Computed values

PET-MAD, harmonic, at constant volume, on a structure that the potential relaxed and DFT didn't predicts that SrC₃ (space group C2/m) has a lattice specific heat Cv at 298 K (harmonic phonons, ML potential) of 68.8 J/(mol K).

a learned potential, harmonic, at constant volume, on a structure that the potential relaxed and DFT didn't gives RbHS3 (space group P21) a lattice specific heat Cv at 298 K (harmonic phonons, ML potential) of 98.0 J/(mol K).

a learned potential, harmonic, at constant volume, without any electrons' part, on a structure that the potential relaxed and DFT didn't gives Ba₃BiBr₂ (space group Immm) a lattice specific heat Cv at 298 K (harmonic phonons, ML potential) of 147.6 J/(mol K).

PET-MAD, harmonic, at constant volume, on a structure that the potential relaxed and DFT didn't gives Cu₂ZnO₂ (space group P4₁2₁2) a lattice specific heat Cv at 298 K (harmonic phonons, ML potential) of 103.0 J/(mol K).

PET-MAD, harmonic, at constant volume, on a structure that the potential relaxed and DFT didn't gives Hf₂Te₅ (space group P2₁/m) a lattice specific heat Cv at 298 K (harmonic phonons, ML potential) of 170.8 J/(mol K).

PET-MAD, harmonic, at constant volume, on a structure that the potential relaxed and DFT didn't predicts that Li₃O (space group Pmmn) has a lattice specific heat Cv at 298 K (harmonic phonons, ML potential) of 72.4 J/(mol K).

PET-MAD, harmonic, at constant volume, on a structure that the potential relaxed and DFT didn't predicts that MoSi₂O₇ (space group P2₁) has a lattice specific heat Cv at 298 K (harmonic phonons, ML potential) of 165 J/(mol K).

PET-MAD, harmonic, at constant volume, on a structure that the potential relaxed and DFT didn't predicts that Ca₂La₃Ge₅ (space group P2₁/c) has a lattice specific heat Cv at 298 K (harmonic phonons, ML potential) of 241 J/(mol K).

a learned potential, harmonic, at constant volume, without any electrons' part, on a structure that the potential relaxed and DFT didn't predicts that HT-TiPtGe (space group Pnma) (element: Pt) has a lattice specific heat Cv at 298 K (harmonic phonons, ML potential) of 69.6 J/(mol K).

PET-OMat, harmonic, at constant volume, on a structure that the potential relaxed and DFT didn't predicts that TaVGe₂ (space group Pbam) has a lattice specific heat Cv at 298 K (harmonic phonons, ML potential) of 92.8 J/(mol K).

PET-MAD, harmonic, at constant volume, on a structure that the potential relaxed and DFT didn't predicts that Ir3Cu5 (space group P4/nmm) has a lattice specific heat Cv at 298 K (harmonic phonons, ML potential) of 190.4 J/(mol K).

a learned potential, harmonic, at constant volume, without any electrons' part, on a structure that the potential relaxed and DFT didn't predicts that HgTl₂O (space group R3m) (element: Hg) has a lattice specific heat Cv at 298 K (harmonic phonons, ML potential) of 97.2 J/(mol K).

a learned potential, harmonic, at constant volume, without any electrons' part, on a structure that the potential relaxed and DFT didn't predicts that Mg₂Ga₂Te₅ (space group P3̄m1) has a lattice specific heat Cv at 298 K (harmonic phonons, ML potential) of 215.1 J/(mol K).

PET-MAD, harmonic, at constant volume, on a structure that the potential relaxed and DFT didn't predicts that Ni₃In₁₀ (space group R3̄m) has a lattice specific heat Cv at 298 K (harmonic phonons, ML potential) of 315 J/(mol K).

PET-MAD, harmonic, at constant volume, on a structure that the potential relaxed and DFT didn't predicts that Ba₂La₂NbAs₅ (space group Pmc2₁) has a lattice specific heat Cv at 298 K (harmonic phonons, ML potential) of 241 J/(mol K).

a learned potential, harmonic, at constant volume, without any electrons' part, on a structure that the potential relaxed and DFT didn't predicts that Mg₃Ga₈Se₉S₆ (space group P1) (element: Mg) has a lattice specific heat Cv at 298 K (harmonic phonons, ML potential) of 590 J/(mol K).

PET-OMat, harmonic, at constant volume, on a structure that the potential relaxed and DFT didn't gives Nb₂SeS₂ (space group C222₁) a lattice specific heat Cv at 298 K (harmonic phonons, ML potential) of 111.0 J/(mol K).

a learned potential, harmonic, at constant volume, on a structure that the potential relaxed and DFT didn't gives Ca₅Al₉ (space group R3̄m) (element: Al) a lattice specific heat Cv at 298 K (harmonic phonons, ML potential) of 322 J/(mol K).

a learned potential, harmonic, at constant volume, without any electrons' part, on a structure that the potential relaxed and DFT didn't gives Cu₄AgBe₃ (space group P4/mmm) a lattice specific heat Cv at 298 K (harmonic phonons, ML potential) of 172.8 J/(mol K).

a learned potential, harmonic, at constant volume, without any electrons' part, on a structure that the potential relaxed and DFT didn't predicts that AuSbF₆ (space group P1̄) has a lattice specific heat Cv at 298 K (harmonic phonons, ML potential) of 162.4 J/(mol K).

PET-MAD, harmonic, at constant volume, on a structure that the potential relaxed and DFT didn't gives SrAgAl (space group Pmma) a lattice specific heat Cv at 298 K (harmonic phonons, ML potential) of 72.0 J/(mol K).

PET-MAD, harmonic, at constant volume, on a structure that the potential relaxed and DFT didn't gives Sc₂S₅ (space group Imm2) a lattice specific heat Cv at 298 K (harmonic phonons, ML potential) of 156.8 J/(mol K).

a learned potential, harmonic, at constant volume, without any electrons' part, on a structure that the potential relaxed and DFT didn't predicts that Ca₄MnTe₅ (space group I4̄) has a lattice specific heat Cv at 298 K (harmonic phonons, ML potential) of 240 J/(mol K).

PET-OMat, harmonic, at constant volume, on a structure that the potential relaxed and DFT didn't gives LiHoCdP₂ (space group P3m1) a lattice specific heat Cv at 298 K (harmonic phonons, ML potential) of 113.5 J/(mol K).